DFT results

Crystal & Symmetry & Method & Tc within anisotropic Migdal-Eliashberg theory at the r2SCAN level [K] \\
\hline
WMo$_3$Re$_4$ & C2 & anisotropic Eliashberg theory in r2SCAN & 17.7 \\
ErThCo & P21/m & anisotropic Eliashberg theory in r2SCAN & 0.4 \\
PdAu$_7$ & Fm$\bar{3}$m & anisotropic Eliashberg theory in r2SCAN & 0.0 \\